First-principles data

According to r2SCAN+rVV10 shifted to the HSE06 gap, I3 N1 Nd2 (C2/m, No. 12) has a refractive index at long wavelengths of 2.29, an electronic permittivity of 5.23, a refractive index at 589 nm of 2.44, a birefringence at long wavelengths of 0.097, a birefringence at 589 nm of 0.107 and an onset of direct absorption at 1 per μm of 2.27 eV.

According to r2SCAN shifted to the HSE06 gap, Fr2 O8 P2 Zr1 (P-3m1, No. 164) has a refractive index at long wavelengths of 1.65, an electronic permittivity of 2.71, a refractive index at 589 nm of 1.67, a birefringence at long wavelengths of 0.019, a birefringence at 589 nm of 0.021 and a Abbe number of 52.